With r2SCAN+rVV10 with HSE06 band edges, we obtain for the La2O2S(01-11)/AlInN2(100) [wurtzite (11-20)] heterojunction a valence offset (film less substrate) of -0.40 eV and a conduction offset (film less substrate) of 1.17 eV.
Calculations on a neutral Ge vacancy (V_{Ge}) in chalcopyrite MgGeP2 (Ge-rich) with DFT (r2SCAN) (remark: ends as P on Ge's site beside a vacancy of P) yield a change of net moment of 0.0 μB.
Calculations on substitutional Al on the Cd site (Al_{Cd}) (site 2 of 2) in Cd3HgTe4 [Pmm2] (1 in 12) with DFT (r2SCAN) yield a lattice constant a of 4.651 Å, a lattice constant b of 9.245 Å, a lattice constant c of 6.569 Å, a mean distance from the doped site to its 4 nearest neighbours of 2.666 Å and a change in volume per atom of 0.010 %.
Calculations on BaAl2S4 (100) [I422] (3.8 Å film) with r2SCAN+D4 yield a surface energy of 0.36 J/m2.
Calculations on substitutional vanadium on the Cu site in Cu2HgSiSe2S2 [Fmm2] (in the growth that favours it most) with r2SCAN with HSE06 band edges (remark: further charges may be stable) yield a formation energy with Fermi level in mid gap of 1.75 eV.
Calculations on interstitial Al (Al_{i}) in SrAl2O4 [P2_1] (in the growth that favours it most) with r2SCAN with HSE06 band edges (remark: further charges may be stable) yield a formation energy with Fermi level in mid gap of -0.35 eV.
With DFT (r2SCAN), we obtain for Y2GeO5 [P2_1/c] a static permittivity of 11.9.
Calculations on Cu5Zn2 [C2/c] with DFT (r2SCAN) yield a resistivity times mean free path along worst axis of 11.6 ×10⁻¹⁶ Ω m².